DFT results

- tetragonal Ir$_2$MnAl [P4/mmm, No. 123]: DFT (r2SCAN) unit cell volume 54.92 Å³, number of atoms in the cell 4, volume per atom 13.73 Å³
- rhombohedral SnAl$_2$C [R-3m, No. 166]: DFT (PBEsol) unit cell volume (hexagonal axes) 192.2 Å³, number of formula units Z 3, volume per atom 16.02 Å³